Simulation summary

hybrid DFT (HSE06) run on Ag2BC2 [#139] finished: formation energy = 1.33 eV/atom
DFT (r2SCAN) run on B13C2 [#166] finished: formation energy = -0.09 eV/atom
BEEF-vdW run on beta′-Mg9Si5 finished: formation energy = -0.09 eV/atom
r²SCAN, corrected for spin-orbit coupling run on LaAu [#62] finished: formation energy = -0.92 eV/atom
hybrid DFT (HSE06) run on La3ZnCd [#63] finished: formation energy = -0.28 eV/atom
SevenNet-l3i5 (machine-learned potential) run on Ir3SeSTe4 [#8] finished: formation energy = -0.29 eV/atom
r²SCAN+rVV10 run on InGa2P3 [#156] finished: formation energy = -0.42 eV/atom
DFT (PBEsol) run on C11b Hf2Cu finished: formation energy = -0.16 eV/atom
DFT (PBEsol) run on Hg2ZnSTe2 [#119] finished: formation energy = -0.23 eV/atom
TM run on Mn2FeOsSi8 [#139] finished: formation energy = -0.43 eV/atom
SCAN run on trimanganese carbide [#62] (remark: doubtful: it includes the strain energy of another functional's geometry) finished: formation energy = 0.17 eV/atom [measured: formation enthalpy -15 kJ/mol (298 K)]
r²SCAN+U+rVV10 run on Fe14O21·3H2O [#5] finished: formation energy = -1.55 eV/atom